Calculated properties

| Compound | Theory | Remark | Harmonic cV at 100 K [J/(g K)] | Harmonic cV at 150 K [J/(g K)] | Harmonic cV at 200 K [J/(g K)] | Harmonic cV at 250 K [J/(g K)] | Harmonic cV at 300 K [J/(g K)] | Harmonic cV at 400 K [J/(g K)] |
|---|---|---|---|---|---|---|---|---|
| non-crystalline HfZrAlOx (Hf:Zr:Al = 60:28:12) | r2SCAN+rVV10 | a learned potential made the glass | 0.131 | 0.200 | 0.256 | 0.298 | 0.328 | 0.368 |